DFT results

EuSiTeO₆ (space group P312) / DFT-r2SCAN / electric field gradient (EFG) Vzz at tellurium nuclei: 3.44 ×10²¹ V/m² / electric field gradient asymmetry η at the tellurium nucleus: 0.00 / electric field gradient (EFG) Vzz at oxygen nuclei: 9.68 ×10²¹ V/m² / electric field gradient asymmetry η at the oxygen nucleus: 0.72 / magnitude of CQ(O): 5.99 MHz / highest pure quadrupole resonance frequency of oxygen: 1.66 MHz
LaCdSbO (space group P4/nmm) / r²SCAN shifted to the HSE06 gap / static refractive index n(0): 3.21 / ε_inf: 10.3 / index of refraction at 589 nm: 3.91 / Δn (long-wavelength limit): 0.014 / birefringence at 589 nm: 0.201 / E_onset (direct absorption, α = 1/μm): 2.18 eV
Pt2Mo-type VNi₂ (space group Immm), uniaxial strain ∥ [001]: +3% / DFT-PBEsol / lowest ω_opt(Γ) (< 0 if imaginary): 197.2 cm-1
Ca-Zn-Ga compound Ca₃Zn₄Ga₂ (space group C2/m) / DFT-r2SCAN / shortest Zn–Zn distance: 2.52 Å / minimum zinc–gallium bond distance d_min: 2.58 Å / minimum calcium–zinc bond distance d_min: 3.08 Å
Sr₂Ag₂TeSeF₂ (space group P4mm) / DFT-r2SCAN / stiffness coefficient c11: 103 GPa / stiffness coefficient c12: 30.6 GPa / stiffness coefficient c13: 42.2 GPa / stiffness coefficient c33: 67.1 GPa / stiffness coefficient c44: 29.9 GPa / stiffness coefficient c66: 22.7 GPa
SrMg2In3Pd2 (space group Cm) / DFT-r2SCAN / mass density: 6.287 g/cc / mean nearest-neighbour distance: 2.744 Å / lattice parameter a: 13.09 Å / b-axis lattice constant: 4.347 Å / unit cell dimension c: 8.124 Å / conventional unit cell angle β: 127.6 °
zirconium platinum nickel germanide Zr₂PtNiGe₄ (space group Pm), Ni_Ge⁰ (next to 3 Ge, 2 Ni, 1 Pt and 3 Zr), 32-atom cell, chemical potentials of the pure elements / DFT-HSE06 (remark: doubtful: it includes the strain energy of another functional's geometry) / defect formation enthalpy ΔHf: 0.69 eV
KF·2H₂O (010) surface (space group Pmc2₁), outermost layer FH₂, subsurface H, from the bulk band edges / DFT-HSE06 / surface ionization potential (IP): 7.12 eV
Sc₄SnSbO (space group Cmcm) / DFT-r2SCAN / reflectivity for light of wavelength 450 nm: 37 % / reflectivity for light of wavelength 550 nm: 42 % / reflectivity for light of wavelength 633 nm: 38 % / reflectivity for light of wavelength 650 nm: 38 %
Ca-Ag-Sn compound CaAg₆Sn₆ (space group Immm) / DFT-r2SCAN / volume: 22.2 A^3/atom
Pb3SnSSe3 (space group Pmm2) / DFT-HSE06 / theoretical maximum bandgap in the neighbourhood of the Fermi energy: 0.381 eV / theoretical energy gap between occupied and unoccupied states: 0.381 eV
ordered BeSnP₁.₅As₀.₅ (space group C2), In_Sn, 1/8 substitution / PET-MAD-S 1.6 (machine-learned potential) / ΔE_sub: -0.13 eV
Rb2Ca2UO6 (space group C2/m) / DFT-r2SCAN / minimum uranium–oxygen bond distance d_min: 2.09 Å / minimum calcium–oxygen bond distance d_min: 2.35 Å / minimum rubidium–oxygen bond distance d_min: 2.90 Å
Mg₂(AsO₄)F (space group Cc) / DFT-r2SCAN (remark: signs depend on the cell's orientation) / frequency-doubling coefficient d11: 0.28 pm/V / frequency-doubling coefficient d12: 0.15 pm/V / frequency-doubling coefficient d31: -0.11 pm/V / frequency-doubling coefficient d33: 0.06 pm/V / frequency-doubling coefficient d13: -0.02 pm/V / frequency-doubling coefficient d32: 0.01 pm/V
Sr2TiO4 (space group P21/c) / DFT-r2SCAN / one-dimensional rms displacement of Sr atoms at 0 K: 0.041 Å / one-dimensional rms displacement of Ti atoms at 0 K: 0.039 Å / one-dimensional rms displacement of O atoms at 0 K: 0.064 Å
CrSI (space group Pmmn) / r²SCAN+rVV10 / area-normalized exfoliation energy: 15.6 meV Å⁻²
scandium vanadium oxide ScVO₃ (space group Pnma) / DFT-r2SCAN / largest local spin magnetic moment μ_spin: 1.591 μ_B
TaWTeSe₃ (space group Pm) / r²SCAN+rVV10 / VBM-referenced center of mass of the occupied Te 5p partial DOS: -2.81 eV / Se 4p orbital occupancy per atom: 4.3 / VBM-referenced center of mass of the occupied Se 4p partial DOS: -3.24 eV
SrZr(PO₄)₂ (space group P-1), Cl_O, 2i position, fractional coordinates 0.31, 0.9, 0.58 / DFT-HSE06 / E(+/−) - E_VBM: 4.41 eV / E_CBM - E(+/−): 1.69 eV
Ba₃ZnON₂ (space group P4/mmm) / r²SCAN + spin-orbit coupling (remark: The undoped crystal's own electrons and holes change the coefficient by 10 μV/K or more up to 10¹⁸ per cm³ at 600 K and up to 10¹⁹ at 900 K, and the second set's often at heavier doping and lower temperature too. Those values, of which some even have their sign reversed, hang on the gap, and on giving electrons and holes the same relaxation time. r2SCAN usually makes a gap too narrow. HSE06 gives these bands a gap of 1.21 eV) / undoped conductivity σ along lattice vector a divided by scattering time τ at room temperature: 1.4e-05 ×10¹⁸ per Ω m s / undoped conductivity σ along lattice vector a divided by scattering time τ at 600 K: 0.018 ×10¹⁸ per Ω m s / undoped conductivity σ along lattice vector a divided by scattering time τ at 900 K: 0.28 ×10¹⁸ per Ω m s / conductivity-to-relaxation-time ratio (undoped, c direction, 300 K): 2.7e-05 ×10¹⁸ per Ω m s / conductivity-to-relaxation-time ratio (undoped, c direction, 600 K): 0.031 ×10¹⁸ per Ω m s / conductivity-to-relaxation-time ratio (undoped, c direction, 900 K): 0.43 ×10¹⁸ per Ω m s
W2RuSi3 (space group Pnma) / DFT-r2SCAN / net magnetic moment μ: 0.00 Bohr magnetons per atom
Sc₃CSe (space group P2₁/m) / DFT-r2SCAN / ρλ along the worst axis: 65.5 ×10⁻¹⁶ Ω m²
B2AsN (space group P-4m2), +0.5% biaxial strain in the (001) plane / DFT-HSE06 / theoretical energy gap: 0.67 eV
Ag2O3 (space group Fdd2), Tm incorporated on the Ag sublattice, at the chemical potentials of the host's decomposition phases / r²SCAN with HSE06 band edges / formation energy in the +2 charge state with the Fermi level at the valence band maximum: -1.06 eV / formation energy in the +1 charge state with the Fermi level at the valence band maximum: -0.32 eV / formation energy in the 0 charge state with the Fermi level at the valence band maximum: 0.64 eV
Hf-Ni-Sn compound HfNi₁₅Sn₄ (space group P4/mmm) / DFT-r2SCAN / Hf 5d orbital occupancy per atom: 3.3 / EF-referenced center of mass of the occupied Hf 5d partial DOS: -3.07 eV / Ni 3d orbital occupancy per atom: 8.9 / EF-referenced center of mass of the occupied Ni 3d partial DOS: -1.76 eV / Sn 5s orbital occupancy per atom: 1.5 / EF-referenced center of mass of the occupied Sn 5s partial DOS: -8.52 eV
Al₄SiO₈ (space group C2/m), Ti_Al, 4i position, fractional coordinates 0.24, 0, 0.64 / DFT-HSE06 / E(+/0) - E_VBM: 3.17 eV / E_CBM - E(+/0): 3.46 eV / E(0/−) - E_VBM: 5.82 eV / E_CBM - E(0/−): 0.81 eV
lithium silver gallium selenide LiAgGa₂Se₄ (space group I-4) / DFT-r2SCAN / formation enthalpy: -0.80 eV per atom
BiCuOSe (space group P4/nmm) / r²SCAN+rVV10 / mass density: 8.95 g/cc / energy above the convex hull of competing phases: -11 meV/atom / cohesion energy: 3.82 eV per atom; vs measured: density 8.9 g/cm³ (ZrCuSiAs type, 298 K, theoretical density from lattice parameters)
TlPO4 (space group Cmcm), electrons / r²SCAN + spin-orbit coupling / 600 K Seebeck coefficient when doped to 1e+18 carriers per cubic centimeter: -444 μV/K / 600 K Seebeck coefficient when doped to 1e+19 carriers per cubic centimeter: -251 μV/K / 600 K Seebeck coefficient when doped to 1e+20 carriers per cubic centimeter: -92 μV/K
InAsTe₃ (space group R3m) / vdW-DF-cx / area-normalized exfoliation energy: 26.0 meV Å⁻²
Na₂B₂Se₇ (space group C2/c) / DFT-r2SCAN / K/G: 2.12 / speed of sound (longitudinal): 2.97 km s⁻¹ / S-wave velocity VS: 1.60 km s⁻¹ / mean sound velocity vm: 1.79 km s⁻¹ / Debye temperature TD: 184 K / minimum lattice thermal conductivity κ_min: 0.41 W/(m K)
Y-Ni-Ga compound YNi₃Ga₂ (space group P6/mmm) / DFT-r2SCAN / electron-phonon resistivity at 300 K: 22.0 μΩ·cm